{"compound": "Pr2Cu2Sn3", "space_group": "Cmcm", "method": "r2SCAN", "product λ⟨ω²⟩ of EPC constant and mean square phonon frequency [meV²]": 45.4, "r2SCAN logarithmically averaged phonon energy ħω_log [meV]": 10.6}